First-principles data

Task: estimate the r2SCAN meta-GGA result for a (21-31)-oriented surface of trigonal CuIr2O6 in #150.
Answer: surface energy 1.58 J/m²

Q: What does r2SCAN+rVV10 give for a (21-30)-oriented surface of kotulskite (palladium monotelluride)?
A: The surface energy is 0.73 J/m².

Q: What does r2SCAN+rVV10 give for the (110) surface of K2AgBi in Cmcm (ending in K over Bi)?
A: The surface energy is 0.39 J/m².

Q: What does r2SCAN+rVV10 give for a (21-2)-oriented surface of monoclinic SrPt2As2 in #14?
A: The surface energy is 0.97 J/m².

Task: estimate the r2SCAN meta-GGA result for a (110)-oriented surface of orthorhombic Y4CS2 in #65 (outermost layer a half-occupied layer of S, subsurface 2 Y).
Answer: surface energy 1.14 J/m²

Task: estimate the r2SCAN meta-GGA result for a (111)-oriented surface of B1 scandium monophosphide (outermost layer a half-occupied layer of P, subsurface Sc).
Answer: surface energy 2.12 J/m²

Q: What does r2SCAN+rVV10 give for a (110)-oriented surface of cubic AsTeBr in #216 (remark: perhaps lowered by a distortion)?
A: The surface energy is 0.33 J/m².

Task: estimate the r2SCAN meta-GGA result for a (110)-oriented surface of FeSi-type PtAl (outermost layer Al, subsurface PtAl).
Answer: surface energy 1.90 J/m²